## Si (silicon), Ge_Si-Cu_i
HSE06 hybrid DFT results
binding energy (positive if they attract) (Ge_Si(0) + Cu_i(+1) → Ge_Si–Cu_i(+1)): 0.00 eV
binding energy (positive if they attract) (Ge_Si(0) + Cu_i(0) → Ge_Si–Cu_i(0)): -0.01 eV

## rutile titanium dioxide, Al_Ti-H_i
HSE06 hybrid DFT results
remark: sensitive to the host's soft mode
binding energy (positive if they attract) (Fermi level at the host's own trapped hole's level): -0.04 eV
binding energy (positive if they attract) (Fermi level at mid-gap): 0.12 eV
binding energy (positive if they attract) (Fermi level at the host's own trapped electron's level): 0.13 eV
binding energy (positive if they attract) (between neutral defects): 2.96 eV